[SCAN] AsSSc4SeTe (Imma), Imma ordering, 100% unlike pairs (remark: doubtful: it includes the strain energy of another functional's geometry): energy per atom referenced to the P2/m atomic arrangement = 6.687 meV per atom